First-principles data

At the optB88-vdW level, MnS2 (space group P63/mmc) (remark: another spin order may be lower) shows a net moment of 1.04 μB/formula unit. At the DFT (r2SCAN) level, GdHO (space group F-43m) shows a net moment of 0.00 μB/formula unit. At the DFT (r2SCAN) level, Bi4Pd3 (space group C2/m, No. 12) shows a net moment of 0.00 μB/formula unit. At the DFT (r2SCAN) level, Co3Rh (space group Pm-3m, No. 221) shows a net moment of 6.84 μB/formula unit. According to DFT (r2SCAN), TlKO2 (space group R-3m, No. 166) has a net moment of 0.00 μB/formula unit. At the r2SCAN+U level, NiCaO3 (space group P6322, No. 182) shows a net moment of 0.00 μB/formula unit. At the SCAN level, gallium ferrite (space group P63/mmc, No. 194) (remark: other calculations of this phase find no net moment) shows a net moment of 5.0 μB/formula unit. At the r2SCAN+U level, Mn2MgSrO6 (space group Pmn21, No. 31) shows a net moment of 0.00 μB/formula unit. At the DFT (r2SCAN) level, YAuIn (space group P-62m) shows a net moment of 0.00 μB/formula unit. According to DFT (r2SCAN), K4O5S (space group C2, No. 5) has a net moment of 0.00 μB/formula unit. According to DFT-PBEsol, Co6TiTa (space group Pmm2, No. 25) (remark: another spin order may be lower) has a net moment of 4.51 μB/formula unit. At the DFT (r2SCAN) level, Zn2HgSi3As6 (space group Fdd2, No. 43) shows a net moment of 0.00 μB/formula unit. At the DFT (r2SCAN) level, Ga3NbB2 (space group P-3m1, No. 164) shows a net moment of 0.00 μB/formula unit. According to r2SCAN+D4, SbAsTe3 (space group R3m, No. 160) has a net moment of 0.00 μB/formula unit. According to rev-vdW-DF2, Ru3Ba4O10 (space group Cmce, No. 64) (remark: in its own antiferromagnetic order) has a net moment of 0.00 μB/formula unit. At the DFT (r2SCAN) level, ZrNa2SiO5 (space group P4/nmm, No. 129) shows a net moment of 0.00 μB/formula unit. According to r2SCAN+rVV10, ferric bromide (space group R-3, No. 148) (remark: not the ground state) has a net moment of 5.0 μB/formula unit. According to DFT (r2SCAN), NbTaO5 (space group Pnma, No. 62) has a net moment of 0.00 μB/formula unit. At the r2SCAN+rVV10 level, CuBa2O4 (space group I4/mmm, No. 139) shows a net moment of 0.00 μB/formula unit. At the HSEsol level, tetragonal cuprous sulfide shows a net moment of 0.00 μB/formula unit. At the PBE+U level, Pd7Mn3Ba2O14 (space group C2/m, No. 12) (remark: another spin order may be lower) shows a net moment of 4.99 μB/formula unit. According to DFT (r2SCAN), Zn3MgO4 (space group P-43m, No. 215) has a net moment of 0.00 μB/formula unit. According to r2SCAN+U, Ca2VO4 (space group I41/acd) (remark: the magnetic order is undecided) has a net moment of 0.00 μB/formula unit. At the mBEEF level, Bi2SmO4Br (space group P4/mmm, No. 123) (remark: other calculations of this phase find no net moment) shows a net moment of 5.00 μB/formula unit. At the hybrid DFT (HSE06) level, PdCu5Ti2 (space group I4/mmm, No. 139) (remark: another spin order may be lower) shows a net moment of 3.78 μB/formula unit. At the DFT (r2SCAN) level, SrGeV2O8 (space group C2/m) shows a net moment of 0.00 μB/formula unit. According to DFT-PBEsol, Heusler FeCo2Ge has a net moment of 5.44 μB/formula unit. At the DFT (r2SCAN) level, Fe5V4Ti (space group P4/mmm, No. 123) shows a net moment of 3.67 μB/formula unit. According to DFT (r2SCAN), Sn3Sr2O8 (space group P63mc, No. 186) has a net moment of 0.00 μB/formula unit. According to DFT-PBE, ilmenite-type VCuO3 (space group R-3, No. 148) has a net moment of 0.00 μB/formula unit. According to DFT (r2SCAN), PuPb3 (space group Pm-3m) has a net moment of 0.00 μB/formula unit. At the DFT (r2SCAN) level, Ca5MgSn3 (space group Imm2) shows a net moment of 0.00 μB/formula unit.